| Compound | Symmetry | Functional | Energy above hull [meV/atom] | Cohesive energy [eV/atom] | States at Fermi level [per eV per atom] | Unenhanced Sommerfeld coefficient [mJ/(mol K²)] | Density [g/cm³] |
|---|---|---|---|---|---|---|---|
| Nb3Ru4Ga | R-3m | r2SCAN meta-GGA | 55 | 6.31 | 0.72 | 13.52 | 10.31 |
| Y3Mg3Co | Fd-3m | r2SCAN meta-GGA | 43 | 3.25 | 0.81 | 13.37 | 3.72 |